First-principles data

When a H_i center in IrV3O9 (space group C2/c) is calculated with r2SCAN with HSE06 band edges, the zero-phonon transition energy for electron capture by the q = +1 defect is 0.84 eV, the reorganisation energy λ for electron capture by a centre of charge +1 is 0.20 eV, the classical electron capture barrier for charge state +1 is 0.50 eV and the luminescence peak if a centre of charge +1 captures an electron radiatively is 0.64 eV.